crystal & symmetry & theory & result \\
\hline
hexagonal ZrRhSn & P-62c & r2SCAN & ρ 9.12 g/cm^3; E_compound − E_competing phases -32 meV per atom; cohesive energy E_c 5.64 eV atom⁻¹; density of states at the Fermi energy 0.40 per eV per atom \\
monoclinic Mg₃AsCl₃ & Pm & r2SCAN & ρ 2.114 g/cm^3; ⟨d_NN⟩ 2.446 Å; cell length a 6.706 Å; b-axis lattice constant 4.261 Å; lattice parameter c 6.990 Å; β (conventional cell) 91.45 ° \\